Crystal & Space group & System & Theory & Remark & r2SCAN activation energy for dissociation of adsorbed NH$_{3}$ [eV] & E$_{TS}$ for NH$_{3}$ dissociation in r2SCAN [eV] \\
\hline
ZrTa$_{2}$N & P4/nmm, no. 129 & (001) surface & r2SCAN & on (001), N next to Zr, H to N and Zr & 0.72 & -0.077 \\